First-principles data

* AlIn₄N₄As [#160]: PBEsol unit cell volume (hexagonal axes) 492.8 Å³, number of atoms in the cell 30, volume per atom 16.43 Å³
* La₂ErO₄Cl [#123]: HSE06 (remark: not the ground state) unit cell volume (Z = 1) 146.4 Å³